Computed values

AgTeS2Br [P21/m, No. 11] was studied in r2SCAN+rVV10, where its energy above the convex hull equals 54 meV/atom, its E_coh equals 2.79 eV atom⁻¹, its D(EF) equals 0.05 per eV per atom, its unrenormalized Sommerfeld coefficient γ0 equals 0.60 mJ/(mol K²), its theoretical density equals 4.96 g/cm3 and its formation energy with SOC equals -0.118 eV atom⁻¹.